Crystal  Symmetry  Theory  Remark  Formation energy [eV per atom]  experiment
hexagonal LiRh2Sb  P6_3/mmc  r2SCAN  -  -0.33  -
LaN  R3m  r2SCAN+rVV10  -  -1.59  LaN (Fm-3m): formation enthalpy -299.4 kJ/mol, or -1.552 eV/atom (298 K)
orthorhombic GeSeTe  Pmm2  r2SCAN+rVV10  -  -0.10  -
cubic Al4Os3Ru  Im-3m  PET-OMAD-S (machine-learned potential)  -  -0.42  -
Na3NiO3  Pc  r2SCAN  -  -1.36  -
Lu2ZnS4  Fd-3m  HSE06  -  -1.86  -
EuYB2O6  Fm-3m  r2SCAN  -  -2.30  -
YAgTe2  P-421m  r2SCAN+rVV10  -  -1.08  -
monoclinic AsMoO9Si2  Pc  r2SCAN+U  -  -2.31  -
CrVTeBr3  Pm  r2SCAN+U+rVV10  -  -0.76  -
trigonal AuB2C2Li  P-3m1  PET-OMat-S (machine-learned potential)  doubtful: it includes the strain energy of another functional's geometry  0.00  -
Li4FeN2  Immm  r2SCAN  -  -0.36  -